Simulation summary

Formula, Space group, Functional, Result
cubic K₂NbRuO₆, Fm-3m, r²SCAN, cell volume V (Z = 4) 486.4 Å³
triclinic Sb₄SeS, P-1, rVV10, volume of the unit cell 390.7 Å³; number of formula units Z 2
tetragonal Pd₂AlGa, P4/mmm, DFT-LDA, unit cell volume 55.41 Å³; number of formula units Z 1
trigonal TaVN, P3m1, r²SCAN, cell volume V (3 atoms) 35.91 Å³
rhombohedral ordered Al₀.₇₅In₀.₂₅Sb₀.₂₅As₀.₇₅, R3m, MACE-MPA-0 (machine-learned potential), "volume of the unit cell (hexagonal axes, 24 atoms) 629.9 Å³"
orthorhombic RaAg₂SiS₄, I222, GGA-PBEsol, conventional cell volume 368.8 Å³; number of formula units Z 2
chalcopyrite ZnSiAs₂, -, GGA-PBEsol, conventional cell volume (16 atoms) 342.1 Å³; volume per atom 21.38 Å³
trigonal ZrTiAs₂, P-3m1, r²SCAN+D3(BJ), cell volume 149.2 Å³; number of formula units Z 2